## Ce5AgSn3 [P6_3/mcm], 119Sn nuclear gamma resonance (NGR) spectrum
r²SCAN results
Sn Mössbauer shift δ (w.r.t. CaSnO3 or SnO2): 1.89 mm/s

## MnNi2As [P4/mmm]
DFT-LDA results
net magnetic moment μ: 0.00 μB/atom

## CaSn2F6 [P-1], conduction-band electrons
HSE06 + spin-orbit coupling results
Seebeck coefficient S at T = 900 K and doping concentration 1e+18 cm⁻³: -707 μV K⁻¹
Seebeck coefficient S at T = 900 K and doping concentration 1e+19 cm⁻³: -509 μV K⁻¹
Seebeck coefficient S at T = 900 K and doping concentration 1e+20 cm⁻³: -314 μV K⁻¹
Seebeck coefficient S at T = 900 K and doping concentration 1e+21 cm⁻³: -139 μV K⁻¹

## V2CAs MAX phase
revTPSS results
local spin moment on V: 0.00 μ_B